r2SCAN predicts that rhombohedral Ca4MgTa3N8 (R-3m) has a V_zz at the Mg nucleus of 0.15 ×10²¹ V/m², a η_Q(Mg) of 0.00, an unsigned quadrupole coupling constant (QCC) of Mg of 0.744 MHz, a max. NQR freq. (Mg) of 0.223 MHz, a V_zz at the Ta nucleus of 14.9 ×10²¹ V/m² and a η_Q(Ta) of 0.07.
r2SCAN gives tetragonal Ti2NiRu (P4/mmm) an orbital-resolved DOS at E_F for Ti 3d (eV⁻¹ per Ti atom) of 0.62, an orbital-resolved DOS at E_F for Ni 3d (eV⁻¹ per Ni atom) of 0.30 and an orbital-resolved DOS at E_F for Ru 4d (eV⁻¹ per Ru atom) of 0.16.
rVV10+U predicts that tetragonal Y2ZnSi (P4/mmm) (in the La2ZnSi lattice) (remark: doubtful) has a DOS near E_F (about ±0.2 eV) of 0.577 states/eV per atom.
r2SCAN+U gives triclinic AgCu2IrCl8 (P-1) a Cl 3p orbital occupancy per atom of 5.4 and a centre of gravity of the occupied Cl 3p states with respect to the Fermi energy of -3.25 eV.
r2SCAN+rVV10 gives tetragonal Li2TlGaSe4 (I-4) a calculated E_g^dir of 1.69 eV and a calculated SOC-corrected band gap of 1.58 eV.
r2SCAN+D3(BJ) gives tetragonal LiZn2AlO4 (I-42m) (remark: without LO-TO splitting) a highest Γ-point phonon frequency of 718 cm^-1.
r2SCAN+rVV10 predicts that triclinic ZnC6H2O4N2·2H2O (P-1) has a phonon cutoff frequency of 3450 cm^-1, a highest LO phonon frequency at Γ of 3450 cm^-1, a first moment of the normalized phonon density of states of 956 cm^-1, a Debye temperature from the mean phonon frequency of 1835 K, a width of the largest phonon bandgap of 1470 cm^-1 and an energy of zero-point lattice vibrations of 177.9 meV per atom.
r2SCAN predicts that monoclinic Sr2Au8Bi (C2/m) has a calculated bandgap energy of 0.00 eV.